DFT results

compound; symmetry; system; method; remark; result
MgNb2Rh3; P4/mmm; -; PBEsol; -; average DOS within approximately ±0.2 eV of the Fermi level 0.858 states/eV per atom
SeO2Br2; P4/mmm; -; PBEsol; -; average DOS within approximately ±0.2 eV of the Fermi level 0.690 states/eV per atom
MgIr2Sn2; P-3m1; -; r2SCAN; -; "average DOS within approximately ±0.2 eV of the Fermi level 0.376 states/eV per atom; free-carrier plasma energy averaged over all directions 5.228 eV; unscreened plasma energy in the basal plane 5.624 eV; unscreened plasma frequency along c 4.329 eV; ρ × λ (directional average) 13.19 10⁻¹⁶ Ω m²; ρ0λ within the basal plane 11.28 10⁻¹⁶ Ω m²"
Nb6Mo5Cu(001) slab; Immm; thickness t = 13.5 Å; r2SCAN+SOC; -; average DOS within approximately ±0.2 eV of the Fermi level 0.831 states/eV per atom
MgRhCuGa; F-43m; lattice fixed to that of MgRhPdGa; r2SCAN; -; "average DOS within approximately ±0.2 eV of the Fermi level 0.432 states/eV per atom; Fermi-surface average of vF 7.468 10⁵ m/s; free-carrier plasma energy averaged over all directions 7.087 eV; ρ × λ (directional average) 8.213 10⁻¹⁶ Ω m²"
Bi2SbS; R-3m; -; MS-B86bl; -; "average DOS within approximately ±0.2 eV of the Fermi level 0.526 states/eV per atom; Fermi-surface average of vF 9.710 10⁵ m/s"
FeCo5Li2; I4/mmm; uniaxially strained by -1.6% along [100]; PBEsol; -; "average DOS within approximately ±0.2 eV of the Fermi level 0.978 states/eV per atom; near-EF spin polarization -64.16 %; maximum atom-resolved spin moment 2.482 μ_B; strain energy 1.444 meV atom⁻¹; uniaxial stress (tension positive) -2.784 GPa"
CaCrO2; P4/mmm; -; r2SCAN+SOC; not the ground state; "average DOS within approximately ±0.2 eV of the Fermi level 0.358 states/eV per atom; maximum atom-resolved spin moment 3.106 μ_B; largest orbital moment magnitude on any atom 0.026 μ_B"
YAlSi(110) slab; I4_1md; thickness t = 4.3 Å; SOGGA; -; average DOS within approximately ±0.2 eV of the Fermi level 0.374 states/eV per atom
iron diboride (FeB2); P6_3/mmc; (10-10) face, thickness t = 4.8 Å; optPBE-vdW; -; "average DOS within approximately ±0.2 eV of the Fermi level 0.469 states/eV per atom; near-EF spin polarization -34.86 %; maximum atom-resolved spin moment 0.821 μ_B"
Cu6SnGe; P-6m2; -; HSE06; -; average DOS within approximately ±0.2 eV of the Fermi level 0.227 states/eV per atom
HfZrTiTe6; Cm; uniaxially strained by -1% along [010]; r2SCAN+D3(BJ); -; "average DOS within approximately ±0.2 eV of the Fermi level 0.277 states/eV per atom; strain energy 0.695 meV atom⁻¹; uniaxial stress (tension positive) -0.711 GPa"
Pd4Au3Al; I4/mmm; -; LDA; -; average DOS within approximately ±0.2 eV of the Fermi level 0.206 states/eV per atom
PuRh3; Pm-3m; +1% biaxial strain in the (110) plane; PBEsol; -; "average DOS within approximately ±0.2 eV of the Fermi level 4.242 states/eV per atom; Fermi-surface average of vF 1.030 10⁵ m/s; strain energy 3.048 meV atom⁻¹; mean in-plane stress σ∥ (positive = tensile) 3.283 GPa"
La2FeIr4Pb3; P-4m2; -; PBEsol+SOC; -; "average DOS within approximately ±0.2 eV of the Fermi level 0.797 states/eV per atom; maximum atom-resolved spin moment 2.841 μ_B; largest orbital moment magnitude on any atom 0.092 μ_B"
CeAu2Ga2; I4/mmm; -; PBEsol+SOC; -; "average DOS within approximately ±0.2 eV of the Fermi level 1.762 states/eV per atom; maximum atom-resolved spin moment 0.648 μ_B; largest orbital moment magnitude on any atom 0.729 μ_B"
ZrNi2Sn(11-20) slab; P6_3/mmc; thickness t = 10.6 Å; PBEsol; -; average DOS within approximately ±0.2 eV of the Fermi level 0.744 states/eV per atom
LaTi2Zn; P4/mmm; lattice fixed to that of LaSc2Zn; r2SCAN; doubtful; average DOS within approximately ±0.2 eV of the Fermi level 1.387 states/eV per atom
Nb2Mn3Al(10-10) slab; P6_3/mmc; thickness t = 12.5 Å; PBEsol; -; "average DOS within approximately ±0.2 eV of the Fermi level 1.231 states/eV per atom; near-EF spin polarization 31.79 %"
PdTeSe; P3m1; -; sX-LDA; -; "average DOS within approximately ±0.2 eV of the Fermi level 0.363 states/eV per atom; Fermi-surface average of vF 6.693 10⁵ m/s"
Heusler ZrNi2In(110) slab; Fm-3m; thickness t = 6.6 Å; PBEsol; -; average DOS within approximately ±0.2 eV of the Fermi level 0.612 states/eV per atom
Nb5Te2; I4/mmm; -; LDA; -; average DOS within approximately ±0.2 eV of the Fermi level 0.854 states/eV per atom
Sr4PtPd; C2/m; -; optB88-vdW; -; average DOS within approximately ±0.2 eV of the Fermi level 0.334 states/eV per atom
TiAg; P4/mmm; -; rev-vdW-DF2; -; "average DOS within approximately ±0.2 eV of the Fermi level 1.218 states/eV per atom; Fermi-surface average of vF 3.865 10⁵ m/s; isotropic shear modulus μ (Hill approximation) 37.23 GPa; Young's modulus E in the Hill approximation 101.2 GPa; C11 150.9 GPa; C12 105.3 GPa"